DFT results

formula  space group  functional  result
monoclinic SnMgAt$_4$  C2/m, no. 12  r2SCAN+D3(BJ)  cell volume V 490.7 Å³; number of formula units Z 2
Na2CdPb  F-43m  r2SCAN meta-GGA  cell volume V 399.7 Å³; number of atoms in the cell 16
tetragonal ZnCo$_2$Si  P4/mmm, no. 123  GGA-PBEsol  cell volume V 43.17 Å³; number of atoms in the cell 4
trigonal Sn$_3$TiSSe$_7$  P3m1, no. 156  vdW-DF2  cell volume V (Z = 1) 338.1 Å³
trigonal MgKPCl$_6$  P312, no. 149  GGA-PBEsol  cell volume V 241.9 Å³; number of atoms in the cell 9; volume per atom 26.87 Å³
Fe3Co3C  Pbcm  r2SCAN meta-GGA  cell volume V (Z = 4) 283.6 Å³
monoclinic TaS$_2$ (tantalum(IV) sulfide)  Cm, no. 8  rev-vdW-DF2  cell volume V (12 atoms) 229.4 Å³
orthorhombic VSi  Amm2, no. 38  r2SCAN meta-GGA  cell volume V 51.68 Å³; number of atoms in the cell 4